{"compound": "LiMnVF6", "space_group": "P42nm", "method": "r²SCAN+U", "site-averaged Mn spin moment (incl. induced contributions) [Bohr magnetons]": 5, "site-averaged V spin moment (incl. induced contributions) [Bohr magnetons]": 2}
{"compound": "C3H15Cl3MnNO3P", "space_group": "P2_1", "method": "r²SCAN+rVV10", "site-averaged Mn spin moment (incl. induced contributions) [Bohr magnetons]": 5}
{"compound": "ordered Rb0.5K0.5EuBi", "space_group": "P4mm", "method": "r²SCAN+U", "site-averaged Eu spin moment (incl. induced contributions) [Bohr magnetons]": 6.96}
{"compound": "CaAgFeF6", "space_group": "P4_2nm", "method": "r²SCAN+U", "site-averaged Fe spin moment (incl. induced contributions) [Bohr magnetons]": 5}